CsORb (F$\bar{4}$3m, #216); PET-MAD-S 1.6 (machine-learned potential); unit cell volume (Z = 4): 339.7 Å³
GeSi11 (P3m1); r²SCAN+SOC; unit cell volume: 244.2 Å³; number of formula units Z: 1
Ga$_{2}$InLa$_{3}$Rh$_{2}$ (Amm2, #38); HSE06; unit cell volume (16 atoms): 387.1 Å³; volume per atom: 24.20 Å³
lanthanum dititanate (P2$_{1}$, #4); rVV10; unit cell volume: 576.0 Å³; number of formula units Z: 4; volume per atom: 13.09 Å³